Within DFT (PBEsol), Ta2MoOs (Fm-3m) is found to have a cell volume (16 atoms) of 255.5 Å³ and a volume per atom of 15.97 Å³.